Within HSE06 + SOC, an InP$_{0.5}$As$_{0.5}$/InP heterostructure on a (110) InP substrate is found to have a conduction band offset (InP relative to InP0.5As0.5) of 0.181 eV, a valence band offset (InP0.5As0.5 relative to InP) of 0.343 eV, a computed bandgap of InP0.5As0.5 of 0.860 eV and a computed bandgap of InP of 1.384 eV.